| compound | space group | method | result |
|---|---|---|---|
| Cs2TlF4 | I4/mmm | r2SCAN | volume of the unit cell 327.7 Å³; number of atoms in the cell 14 |
| CaCu5-type LaNi5 | P6/mmm | r2SCAN | cell volume 83.88 Å³; number of formula units Z 1; volume per atom 13.98 Å³ |
| monoclinic Sn₅Ge₁₁ | Pm | r2SCAN+rVV10 | volume of the unit cell 422.2 Å³; number of formula units Z 1 |
| tetragonal Mn₄CrTa₅ | P4/mmm | r2SCAN | conventional cell volume (Z = 1) 142.6 Å³ |
| triclinic Co₄Sb₃AsS₄ | P1 | LDA | unit-cell volume 183.5 Å³; number of formula units Z 1 |
| monoclinic Al₁₀Cu₁₀Te₃S₁₇ | Pm | SCAN | volume of the unit cell 777.2 Å³; number of formula units Z 1 |
| La6Sn6V5S22 | P-1 | r2SCAN+rVV10 | unit cell volume (39 atoms) 854.9 Å³; volume per atom 21.92 Å³ |
| trigonal SnSi₅ | P3m1 | SevenNet-l3i5 (machine-learned potential) | cell volume (Z = 1) 136.2 Å³ |
| tetragonal Y₅SiTe₄ | I4/m | r2SCAN+rVV10 | conventional cell volume (20 atoms) 565.4 Å³ |
| monoclinic Ta₃LaO₉ | P2₁/m | r2SCAN | unit cell volume 342.4 Å³; number of formula units Z 2 |
| Lu2NiO4 | Fd-3m | r2SCAN+U | cell volume (56 atoms) 754.3 Å³ |
| orthorhombic CaTlCsBrI₃ | Imm2 | HISS | unit cell volume 639.9 Å³; number of atoms in the cell 14; volume per atom 45.71 Å³ |